Calculated properties

The titanium–fluorine complex (Ti$_{\mathrm{Hf}}$–F$_{\mathrm{O}}$) in monoclinic HfO$_2$ was studied in HSE, where its E$_b$ for Fermi level at the host's own trapped hole's level (energy released on pairing) equals -0.08 eV, its E$_b$ for Fermi level in the middle of the gap (energy released on pairing) equals 0.12 eV, its E$_b$ for Fermi level at the conduction band minimum (energy released on pairing) equals 0.74 eV and its E$_b$ for neutral pair from neutral constituents (energy released on pairing) equals 2.35 eV.

Within HSE, the hydrogen–hydrogen complex (H$_{\mathrm{i}}$–H$_{\mathrm{i}}$) in diamond cubic Si is found to have an E$_b$ for H$_{\mathrm{i}}^{-1}$ + H$_{\mathrm{i}}^{+1}$ -> (H$_{\mathrm{i}}$-H$_{\mathrm{i}}$)$^{0}$ (energy released on pairing) of 2.02 eV.